Computed values

With r²SCAN with HSE06 band edges, we obtain for S_Cd in CdMg5S6 [C2/m] (remark: further charges may be stable) a transition level above valence band (+2/+1) of 0.68 eV, a transition level below conduction band (+2/+1) of 2.38 eV, a transition level above valence band (+1/0) of 1.24 eV, a transition level below conduction band (+1/0) of 1.82 eV, a transition level above valence band (0/-2) of 1.34 eV and a transition level below conduction band (0/-2) of 1.73 eV.
With r²SCAN, we obtain for Cu3Ni [Cmmm] a mean Bader charge (Ni) of -0.08 e and a mean Bader charge (Cu) of 0.03 e.